Calculated properties

Crystal & Space group & Method & Result \\
\hline
orthorhombic Ag2CuO2 & Immm, #71 & r2SCAN+U & unit cell volume (10 atoms) 129.3 Å³ \\
monoclinic CaMg2Ga2N4 & Cm, #8 & PET-MAD-S 1.6 (machine-learned potential) & unit cell volume 224.8 Å³; number of atoms in the cell 18 \\
Li3MgRu4Zn4 & Cm & PBEsol & cell volume V 318.7 Å³; number of atoms in the cell 24; volume per atom 13.28 Å³ \\
cubic Ba2AuAs & Fm-3m, #225 & PBEsol & cell volume (Z = 4) 481.6 Å³ \\
tetragonal Ti5NiN & P4/nmm, #129 & r²SCAN & unit cell volume 195.0 Å³; number of atoms in the cell 14 \\
tetragonal Cu3NiZn4 & I4/mmm, #139 & PET-OMat-S (machine-learned potential) & unit cell volume (Z = 2) 203.2 Å³ \\
cubic ordered Ta0.5Nb0.5Co2 & F-43m, #216 & PBE & conventional cell volume 303.4 Å³; number of atoms in the cell 24; volume per atom 12.64 Å³ \\
monoclinic ordered Rb0.4K0.6Cl & C2/m, #12 & PBEsol & unit cell volume 545.0 Å³; number of atoms in the cell 20 \\
monoclinic AsP & P2/m, #10 & rVV10 & unit cell volume 86.90 Å³; number of atoms in the cell 4 \\
monoclinic bismuth selenide chloride (BiSeCl) & P21/m, #11 & LDA & conventional cell volume 169.0 Å³; number of atoms in the cell 6 \\
Li2RaGeSe4 & I-42m & PET-MAD-S 1.6 (machine-learned potential) & unit cell volume 438.9 Å³; number of formula units Z 2; volume per atom 27.43 Å³ \\
monoclinic dimercury sulfate (Hg2SO4) & P2/c, #13 & MACE-MPA-0 (a learned potential that was trained on PBE), at its own relaxed structure and not DFT's & unit-cell volume 254.4 Å³; number of formula units Z 2; volume per atom 18.17 Å³ \\
orthorhombic SrAg3Al2 & Cmcm, #63 & r²SCAN & unit-cell volume (24 atoms) 514.1 Å³ \\
orthorhombic V6CrRu5 & Immm, #71 & r²SCAN & unit cell volume (24 atoms) 318.5 Å³ \\
Li4CuNCl2 & Immm & PET-MAD-S 1.6 (machine-learned potential) & conventional cell volume (16 atoms) 252.2 Å³ \\
Ni2PdCu & P4/mmm & r²SCAN & conventional cell volume (Z = 1) 47.76 Å³ \\
Mn3Ir & P63/mmc & SevenNet-0 (machine-learned potential) & unit cell volume (8 atoms) 94.16 Å³; volume per atom 11.77 Å³ \\
rhombohedral barium sulphite (BaSO3) & R3m, #160 & r²SCAN & unit cell volume (hexagonal axes) 252.8 Å³; number of atoms in the cell 15 \\
HfZr5GaBi2 & Amm2 & HSE12s & cell volume V (Z = 2) 405.4 Å³ \\
hexagonal WSi2N4 & P63/mmc, #194 & HSE06 & volume of the unit cell (14 atoms) 153.0 Å³; volume per atom 10.93 Å³ \\
orthorhombic Al2RuO5 & Pnna, #52 & r²SCAN & conventional cell volume (Z = 4) 300.8 Å³ \\
β-hafnium chloronitride & - & r2SCAN+D4 & unit cell volume (hexagonal axes, 18 atoms) 308.9 Å³; volume per atom 17.16 Å³ \\
Ti2Ta3C3Sn2 & P3m1 & PET-OMat-S (machine-learned potential) & cell volume V (Z = 1) 179.4 Å³ \\
tetragonal La2Ni4InSi3 & P-4m2, #115 & SevenNet-l3i5 (machine-learned potential) & unit cell volume (Z = 1) 170.8 Å³; volume per atom 17.08 Å³ \\
tetragonal MgSc3Pt2 & P4/mmm, #123 & MS-PBEl & volume of the conventional unit cell 116.7 Å³; number of atoms in the cell 6 \\
cubic dilithium tungstate (Li2WO4) & Fd-3m, #227 & r²SCAN & unit cell volume 600.6 Å³; number of formula units Z 8 \\
rhombohedral distrontium nitride (Sr2N) & R-3m, #166 & r²SCAN & unit-cell volume (hexagonal axes, 9 atoms) 268.1 Å³ \\
trigonal CrTiNbN3 & P3m1, #156 & PBEsol & cell volume V 56.53 Å³; number of atoms in the cell 6 \\
tetragonal AgLa2Y & I-4m2, #119 & HSE06 & unit-cell volume (8 atoms) 246.2 Å³; volume per atom 30.77 Å³ \\
cubic Sc6In2O & Fm-3m, #225 & rev-vdW-DF2 & cell volume V (36 atoms) 711.2 Å³; volume per atom 19.76 Å³ \\
rhombohedral ordered Ge0.2Si0.8 & R3m, #160 & PBE & cell volume V (hexagonal axes, 30 atoms) 642.5 Å³; volume per atom 21.42 Å³ \\
monoclinic gallium sesquitelluride (Ga2Te3) & Cc, #9 & r²SCAN & unit cell volume (20 atoms) 641.6 Å³ \\